First-principles data

Compound; Symmetry; Theory; Result
monoclinic Ag₂In₂Te₃Se; C2, monoclinic; Boltzmann equation in r2SCAN+rVV10; "share of the lattice thermal conductivity that is tunnelling between modes at 300 K by the Boltzmann equation in r2SCAN 8.41 %; ratio of the lattice thermal conductivity in r2SCAN with dispersion forces at 300 K in the best direction to that in the worst 1.09; lattice thermal conductivity in r2SCAN with dispersion forces at 300 K in the worst direction 1.07 W/(m K); mean width of the phonons, as a share of their frequency, in r2SCAN with dispersion forces at 300 K 6.2 %; mean lattice thermal conductivity at 300 K by the Boltzmann equation in r2SCAN 1.11 W/(m K)"
Ba4Ti3O10; Fmm2; Boltzmann equation in r2SCAN; "share of the lattice thermal conductivity that is tunnelling between modes at 300 K by the Boltzmann equation in r2SCAN 15.92 %; ratio of the best direction's lattice thermal conductivity to the worst's at 300 K by the Boltzmann equation in r2SCAN 1.77; lattice thermal conductivity in its worst direction at 300 K by the Boltzmann equation in r2SCAN 2.39 W/(m K); mean width of the phonons, as a share of their frequency, at 300 K by the Boltzmann equation in r2SCAN 4.21 %; mean lattice thermal conductivity in r2SCAN at 300 K 3.46 W/(m K)"
orthorhombic silicon monotelluride; Cmc2₁, orthorhombic; Boltzmann equation in r2SCAN+D4; "share of the lattice thermal conductivity that is tunnelling between modes at 300 K by the Boltzmann equation in r2SCAN 0.24 %; mean lattice thermal conductivity at 300 K by the Boltzmann equation in r2SCAN 9.71 W/(m K); mean width of the phonons, as a share of their frequency, in r2SCAN with dispersion forces at 300 K 0.8 %; lattice thermal conductivity in r2SCAN with dispersion forces at 300 K in the worst direction 1.34 W/(m K); ratio of the best direction's lattice thermal conductivity to the worst's at 300 K by the Boltzmann equation in r2SCAN 10.59"
orthorhombic ordered Ba₀.₂₅Sr₀.₇₅O; Cmmm, orthorhombic; Boltzmann equation in r2SCAN; "share of the lattice thermal conductivity that is tunnelling between modes at 300 K by the Boltzmann equation in r2SCAN 7.00 %; ratio of the best direction's lattice thermal conductivity to the worst's at 300 K by the Boltzmann equation in r2SCAN 1.26; lattice thermal conductivity in its worst direction at 300 K by the Boltzmann equation in r2SCAN 3.82 W/(m K); mean width of the phonons, as a share of their frequency, at 300 K by the Boltzmann equation in r2SCAN 4.30 %; mean lattice thermal conductivity in r2SCAN at 300 K 4.29 W/(m K)"
orthorhombic ZnGeAsP; I2₁2₁2₁, orthorhombic; Boltzmann equation in r2SCAN; "share of the lattice thermal conductivity that is tunnelling between modes at 300 K by the Boltzmann equation in r2SCAN 0.43 %; ratio of the best direction's lattice thermal conductivity to the worst's at 300 K by the Boltzmann equation in r2SCAN 1.05; lattice thermal conductivity in its worst direction at 300 K by the Boltzmann equation in r2SCAN 22.28 W/(m K); mean width of the phonons, as a share of their frequency, in r2SCAN at 300 K 0.7 %; mean lattice thermal conductivity at 300 K by the Boltzmann equation in r2SCAN 22.66 W/(m K)"
cubic CuGaCr₄Te₈; F-43m, cubic; Boltzmann equation in r2SCAN; "share of the lattice thermal conductivity that is tunnelling between modes at 300 K by the Boltzmann equation in r2SCAN 2.00 %; mean width of the phonons, as a share of their frequency, at 300 K by the Boltzmann equation in r2SCAN 1.10 %"
GaSbO4; P21/c; Boltzmann equation in r2SCAN; "share of the lattice thermal conductivity that is tunnelling between modes at 300 K by the Boltzmann equation in r2SCAN 1.77 %; ratio of the best direction's lattice thermal conductivity to the worst's at 300 K by the Boltzmann equation in r2SCAN 1.56; lattice thermal conductivity in r2SCAN at 300 K in the worst direction 16.7 W/(m K); mean width of the phonons, as a share of their frequency, at 300 K by the Boltzmann equation in r2SCAN 1.10 %; mean lattice thermal conductivity at 300 K by the Boltzmann equation in r2SCAN 19.98 W/(m K)"
monoclinic SnSbTe₃; P2₁/m, monoclinic; Boltzmann equation in r2SCAN+rVV10; "share of the lattice thermal conductivity that is tunnelling between modes at 300 K by the Boltzmann equation in r2SCAN 6.78 %; mean width of the phonons, as a share of their frequency, at 300 K by the Boltzmann equation in r2SCAN 2.04 %"